With MACE-MPA-0 (machine-learned potential), we obtain for trigonal tin zinc oxide SnZn2O3 (P3m1) a cell volume (12 atoms) of 172.5 Å³ and a volume per atom of 14.37 Å³.

Calculations on hexagonal potassium copper selenide K5CuSe3 (P-62m) with DFT (PBEsol) yield a cell volume of 312.9 Å³ and a number of atoms in the cell of 9.

With rev-vdW-DF2, we obtain for L12 TiZn3 (Pm-3m) a cell volume (Z = 1) of 59.14 Å³.

Calculations on rhombohedral intermetallic Ba2NiCd (R3m) with DFT (PBEsol) yield a cell volume (hexagonal axes) of 441.9 Å³ and a number of atoms in the cell of 12.

With DFT (PBEsol), we obtain for half-Heusler ScNiBi a cell volume of 234.5 Å³ and a number of formula units Z of 4.

Calculations on rhombohedral platinum lead selenide Pt3Pb2Se2 (R-3m) with r²SCAN+rVV10 yield a cell volume (hexagonal axes, 21 atoms) of 462.6 Å³ and a volume per atom of 22.03 Å³.

Calculations on NbMo3 (Pm-3m) with MACE-MPA-0 (machine-learned potential) yield a cell volume (Z = 1) of 68.59 Å³.

With PBE+D3(BJ), we obtain for orthorhombic CdHgSeTe (Pmm2) a cell volume of 129.1 Å³ and a number of atoms in the cell of 4.